First-principles data

filled skutterudite CeFe4P12 (temp. 300 K) was studied in r2SCAN meta-GGA, where its isotopically pure lattice thermal conductivity equals 21 W/(m K), its isochoric heat capacity equals 2.48 MJ/(m³ K), its heat capacity weighted anharmonic linewidth percent of frequency equals 0.28 and its cubic forces at classical thermal displacements percent of harmonic equals 12.